Computed values

formula; space group; method; result
Li2InAlSe2S2; C2; PBEsol; unit cell volume (16 atoms) 356.8 Å³
eta-Ti3N2; R-3m; HISS; "cell volume (hexagonal axes, Z = 3) 162.4 Å³; volume per atom 10.83 Å³"
C15 ZrV2; Fd-3m; PBE; "cell volume (24 atoms) 398.3 Å³; volume per atom 16.60 Å³"
ZnHfTeO6; P-31c; r2SCAN; "volume of the conventional unit cell 213.1 Å³; number of formula units Z 2"